Within GFN1-xTB (tight binding), B2NP (space group P-4m2) is found to have a transverse acoustic velocity vT in polycrystalline form of 7.823 km s⁻¹ and a ΘD (elastic) of 1240 K.
Cu3AlGa2O6 (space group C2/m) was studied in PET-OMAD-S (machine-learned potential), where its transverse acoustic velocity vT in polycrystalline form equals 3.210 km s⁻¹ and its ΘD (elastic) equals 488.7 K.
TaTiRh6 (space group Fm-3m) was studied in PET-OMAD-S (machine-learned potential), where its transverse acoustic velocity vT in polycrystalline form equals 3.358 km s⁻¹ and its ΘD (elastic) equals 461.9 K.
ordered In0.5Ga0.5N (space group R-3m) (ε_biax = -1% in the (0001) plane) was studied in DFT-PBEsol, where its transverse acoustic velocity vT in polycrystalline form equals 3.667 km s⁻¹ and its ΘD (elastic) equals 550.0 K.
Within PET-OMAD-S (machine-learned potential), Mg4AgAu3Sb4 (space group P-43m) is found to have a transverse acoustic velocity vT in polycrystalline form of 1.605 km s⁻¹ and a ΘD (elastic) of 190.7 K.
tetragonal PtS (ε_biax = -2% in the (001) plane) was studied in DFT-PBEsol, where its transverse acoustic velocity vT in polycrystalline form equals 1.766 km s⁻¹ and its ΘD (elastic) equals 227.9 K.
Within PET-OMAD-S (machine-learned potential), ordered Mg0.5Zn0.5S (space group P-4m2) is found to have a transverse acoustic velocity vT in polycrystalline form of 2.740 km s⁻¹ and a ΘD (elastic) of 332.9 K.
Measurements on ZnS (phase not stated) find a Debye temperature of 315 K (calorimetric, limit T to 0 K). Measurements on ZnS (sphalerite, F-43m) find a transverse speed of sound of 2.56 km/s (mean value for mineral). wurtzite ZnS (space group P63mc) (started as wurtzite) was studied in DFT-PBEsol, where its transverse acoustic velocity vT in polycrystalline form equals 2.836 km s⁻¹ and its ΘD (elastic) equals 352.4 K.
Within DFT (LDA), K2HCl (space group P4/mmm) is found to have a transverse acoustic velocity vT in polycrystalline form of 2.529 km s⁻¹ and a ΘD (elastic) of 283.2 K.
Experiment gives CdS (hexagonal, point group 6mm, P63mc) a transverse speed of sound of 1800 m/s (single crystal, shear mode). Experiment gives CdS (wurtzite, P63mc) a Debye temperature of 220 K. cubic CdS (space group F-43m) was studied in PBE+D3(BJ), where its transverse acoustic velocity vT in polycrystalline form equals 1.838 km s⁻¹ and its ΘD (elastic) equals 209.5 K.
Within PET-OMAD-S (machine-learned potential), Sc6InSnC2 (space group Fm-3m) is found to have a transverse acoustic velocity vT in polycrystalline form of 4.216 km s⁻¹ and a ΘD (elastic) of 526.0 K.
HgMgSeTe (space group Pmm2) was studied in DFT-PBEsol, where its transverse acoustic velocity vT in polycrystalline form equals 1.508 km s⁻¹ and its ΘD (elastic) equals 161.6 K.